Simulation summary

With mBEEF, we obtain for FrLuS2 [R-3m] a unit-cell volume (hexagonal axes) of 345.2 Å³ and a number of atoms in the cell of 12.
Calculations on Rb₂Na₂TiSe₄ [C222, no. 21] with r2SCAN+D3(BJ) yield a unit-cell volume of 592.4 Å³ and a number of atoms in the cell of 18.
Calculations on Zr₃C₂Bi₂ [R-3m, no. 166] with r2SCAN yield a cell volume (hexagonal axes, 21 atoms) of 427.8 Å³.
Calculations on inverse Heusler Fe₂CoGa with HSE06+D3 yield a unit-cell volume (16 atoms) of 189.6 Å³.
With r2SCAN+rVV10, we obtain for Pr₆SiP₄ [Cmcm, no. 63] a unit cell volume of 1219 Å³ and a number of atoms in the cell of 44.
With r2SCAN, we obtain for MoAlB₄ [P6/mmm, no. 191] a unit cell volume of 51.50 Å³ and a number of formula units Z of 1.
Calculations on TaW2MnB4 [Pmm2] with r2SCAN yield a unit cell volume of 81.52 Å³ and a number of formula units Z of 1.
Calculations on Cs₂CuAuBr₆ [P4₂/mnm, no. 136] with r2SCAN+rVV10 yield a unit cell volume (20 atoms) of 629.0 Å³.
Calculations on Sr2Rh3Ge2 [Pmma] with r2SCAN yield a conventional cell volume (14 atoms) of 304.2 Å³.
Calculations on Bi₂NiInO₆ [Pc, no. 7] with r2SCAN+U yield a volume of the unit cell of 256.0 Å³ and a number of formula units Z of 2.
With HSE06, we obtain for BaZnS₂O₈ [P-3, no. 147] a volume of the conventional unit cell (12 atoms) of 164.3 Å³.
Calculations on Li₄Mn₃F₁₂ [R-3, no. 148] with r2SCAN+U yield a cell volume V (hexagonal axes) of 596.8 Å³ and a number of atoms in the cell of 57.
With r2SCAN, we obtain for Sc2Fe3Al [P63/mmc] (remark: doubtful) a cell volume V of 183.5 Å³ and a number of atoms in the cell of 12.
Calculations on CaMg₄Ga [Pmma, no. 51] with r2SCAN yield a unit cell volume (12 atoms) of 291.1 Å³.
With CHGNet 0.3.0 (machine-learned potential), we obtain for α-sodium metavanadate [C2/c, no. 15] a volume of the unit cell (Z = 8) of 605.1 Å³ and a volume per atom of 15.13 Å³.
With r2SCAN, we obtain for Li₄In₂O₅ [Cmmm, no. 65] a cell volume V of 241.6 Å³ and a number of formula units Z of 2.
Calculations on fcc Ir [Fm-3m] with PBEsol yield a unit cell volume of 56.32 Å³ and a number of atoms in the cell of 4.
With PBEsol, we obtain for CsCl-type ZrRh a unit cell volume (2 atoms) of 34.45 Å³.
Calculations on Cu₃Zn₂Al [Cmmm, no. 65] with r2SCAN yield a unit cell volume of 150.8 Å³ and a number of atoms in the cell of 12.
Calculations on ordered GeS₀.₅Se₁.₅ [C2, no. 5] with PBEsol yield a cell volume V (24 atoms) of 624.0 Å³.
Calculations on Na2LiSb [F-43m] with r2SCAN+rVV10 yield a cell volume of 362.6 Å³ and a number of atoms in the cell of 16.
Calculations on C6H6 [Pbca] with r2SCAN+rVV10 yield a conventional cell volume (Z = 4) of 442.6 Å³ and a volume per atom of 9.220 Å³.
With r2SCAN, we obtain for Ni [Fm-3m] a unit cell volume of 42.11 Å³ and a number of atoms in the cell of 4.
With r2SCAN+rVV10, we obtain for CaBiI [P4/nmm] a cell volume V of 193.9 Å³ and a number of atoms in the cell of 6.
With MACE-MPA-0 (machine-learned potential), we obtain for Ag₂YTe₂F [Cmmm, no. 65] a volume of the unit cell (12 atoms) of 330.8 Å³.
Calculations on CaSc₂SiS₂ [Cmcm, no. 63] with r2SCAN yield a volume of the conventional unit cell (Z = 4) of 467.8 Å³.
Calculations on WMoNi5Ir [Amm2] with PET-OMat-S (machine-learned potential) yield a volume of the unit cell of 198.9 Å³, a number of formula units Z of 2 and a volume per atom of 12.43 Å³.
Calculations on K₃YCl₆ [R-3, no. 148] with r2SCAN yield a unit-cell volume (hexagonal axes, Z = 3) of 965.4 Å³.
Calculations on NaTl₂AlBr₆ [P-3m1, no. 164] with r2SCAN+rVV10 yield a conventional cell volume of 313.3 Å³ and a number of atoms in the cell of 10.
With r2SCAN+U, we obtain for AgCuO₂ [I4₁/a, no. 88] a unit cell volume of 372.2 Å³ and a number of formula units Z of 8.
Calculations on MgCdZn₃Te₅ [Imm2, no. 44] with PET-MAD-S 1.6 (machine-learned potential) yield a unit cell volume of 615.2 Å³ and a number of formula units Z of 2.
With LDA, we obtain for Pd₄SnSb [P4mm, no. 99] a conventional cell volume of 101.9 Å³ and a number of formula units Z of 1.